First-principles data

| Compound | Symmetry | System | Method | Remark | Result |
|---|---|---|---|---|---|
| Y4GeSe2 | Cmcm | - | r²SCAN+rVV10 | - | 4p orbital population per Se atom (occupied states) 4.5; occupied Se 4p band center relative to the Fermi level -5.04 eV |
| ZnSiN2 | I-42d | carriers: holes | a model fitted to full electron-phonon transport (PBEsol, on bands fitted to HSE06's, with spin-orbit coupling) | not converged | highest direction-averaged hole power factor (PF), modeled by a fit to full matrix elements 26 μW/(cm K²) |
| C12H17Cl2N2O3Re | P1 | - | r²SCAN+rVV10 shifted to the HSE06 gap | - | refractive index in the long-wavelength limit 1.73; electronic contribution to the dielectric constant 3.00; refractive index at 589 nm 1.77; optical birefringence (λ → ∞) 0.067; birefringence (λ = 589 nm) 0.080; threshold energy for direct absorption of 1 per micrometer 2.67 eV |
| Mg4ZnO5 | C2/m | (201) surface, ending in half a plane of Zn over O, from the bulk band edges | HSE | - | conduction band minimum below the vacuum level 0.59 eV |
| Na2PdH6 | Fm-3m | - | optB88-vdW | - | me* 0.44 m_0 |
| NH4LiPO3F | P21/c | - | r²SCAN+rVV10 and r²SCAN | - | electron Fröhlich coupling constant 2.74; electron polaron binding energy 195 meV; polaron mass for electrons 0.93 m_0; average LO phonon energy 69 meV |
| MoAl3 | C2/m | holes | r²SCAN + SOC | The undoped crystal's own electrons and holes change the coefficient by 10 μV/K or more up to 10²⁰ per cm³ at 300 K, up to 10²¹ at 600 K and up to 10²¹ at 900 K, and the second set's often at heavier doping and lower temperature too. Those values, of which some even have their sign reversed, hang on the overlap, and on giving electrons and holes the same relaxation time. HSE06 gives these bands a gap of 0.09 eV | peak thermoelectric power factor per relaxation time at 300 K 6.2 ×10¹⁰ W/(m K² s); peak thermoelectric power factor per relaxation time at 600 K 7.8 ×10¹⁰ W/(m K² s); peak thermoelectric power factor per relaxation time at 900 K 6.1 ×10¹⁰ W/(m K² s) |
| I-Cu2WS4 | - | - | r²SCAN+rVV10 | - | hull distance 39 meV/atom; cohesive energy (E_coh) 4.66 eV per atom; crystal density 4.96 g/cm^3; formation energy with SOC -0.510 eV per atom |